Computed values

Q: What does r²SCAN give for Cu$_{3}$LiS$_{3}$ [R-3, rhombohedral]?
A: The conventional cell volume (hexagonal axes, Z = 6) is 685.0 Å³.

Q: What does PET-OMat-S (machine-learned potential) give for Ag2PbTe3 [Imm2]?
A: The conventional cell volume (12 atoms) is 426.0 Å³ and the volume per atom is 35.50 Å³.

Q: What does r2SCAN+rVV10 give for Al$_{3}$CoSc$_{3}$Sn$_{2}$ [P-62m, hexagonal]?
A: The conventional cell volume (9 atoms) is 169.2 Å³.

Task: estimate the r2SCAN+U result for CLi$_{3}$O$_{7}$SiV [P2$_{1}$/m, monoclinic].
Answer: conventional cell volume (26 atoms) 261.8 Å³

Task: estimate the GGA-PBE result for Ta2O5 [I4/mmm].
Answer: conventional cell volume 270.0 Å³ and number of atoms in the cell 14

Q: What does PET-OMat-S (machine-learned potential) give for NbMo2 [Fd-3m]?
A: The conventional cell volume is 414.9 Å³ and the number of atoms in the cell is 24.

Q: What does GGA-PBEsol give for CGa$_{6}$Ti$_{2}$ [Fm-3m, cubic]?
A: The conventional cell volume (36 atoms) is 538.2 Å³.

Q: What does HSE give for AlGa$_{3}$Sr$_{2}$ [P-6m2, hexagonal]?
A: The conventional cell volume is 159.5 Å³, the number of atoms in the cell is 6 and the volume per atom is 26.59 Å³.

Q: What does GGA-PBEsol give for hafnium titanate [I4$_{1}$md, tetragonal]?
A: The conventional cell volume (24 atoms) is 272.3 Å³.

Task: estimate the MACE-MPA-0 (machine-learned potential) result for BaCu$_{5}$MgP$_{2}$ [P4/mmm, tetragonal].
Answer: conventional cell volume (Z = 1) 153.6 Å³

Q: What does r²SCAN give for monoclinic Bi$_{2}$Rh?
A: The conventional cell volume is 297.5 Å³ and the number of atoms in the cell is 12.

Task: estimate the LDA result for AuC$_{2}$SiTa$_{4}$ [P-6m2, hexagonal].
Answer: conventional cell volume (8 atoms) 110.9 Å³ and volume per atom 13.87 Å³

Task: estimate the GGA-PBEsol result for gamma-GeN$_{4}$Si$_{2}$.
Answer: conventional cell volume 492.2 Å³ and number of atoms in the cell 56

Task: estimate the vdW-DF2 result for Ta2W2Ag [I4/mmm] (remark: doubtful: it relaxed to a cell whose proportions differ from the given one's by over 8%).
Answer: conventional cell volume (10 atoms) 186.8 Å³

Q: What does LAK give for ScAl5B2N8 [P3m1]?
A: The conventional cell volume is 159.0 Å³ and the number of formula units Z is 1.

Task: estimate the GGA-PBEsol result for BaAuZn2Si [I4mm].
Answer: conventional cell volume 207.0 Å³ and number of formula units Z 2

Task: estimate the WC result for NbW [Cmmm, orthorhombic].
Answer: conventional cell volume (4 atoms) 66.33 Å³

Q: What does MACE-MPA-0 (machine-learned potential) give for Al$_{2}$AsP [R3m, rhombohedral]?
A: The conventional cell volume (hexagonal axes) is 263.2 Å³ and the number of formula units Z is 3.

Q: What does LDA give for LiNbO$_{6}$Sc$_{2}$ [R3, rhombohedral]?
A: The conventional cell volume (hexagonal axes, Z = 3) is 330.7 Å³.

Q: What does r2SCAN+rVV10 give for AgTe3I [Pmna]?
A: The conventional cell volume (Z = 4) is 682.2 Å³.

Task: estimate the GGA-PBEsol result for MoN$_{2}$V [P3m1, trigonal].
Answer: conventional cell volume (8 atoms) 73.09 Å³ and volume per atom 9.136 Å³

Q: What does r²SCAN give for Cu$_{2}$LiSb$_{2}$Y [P-3m1, trigonal]?
A: The conventional cell volume is 117.2 Å³, the number of formula units Z is 1 and the volume per atom is 19.54 Å³.

Q: What does r²SCAN give for AgCuSb [F-43m, cubic]?
A: The conventional cell volume (Z = 4) is 233.6 Å³.

Task: estimate the rev-vdW-DF2 result for GeS$_{4}$Sn [P2$_{1}$, monoclinic].
Answer: conventional cell volume 318.0 Å³ and number of formula units Z 2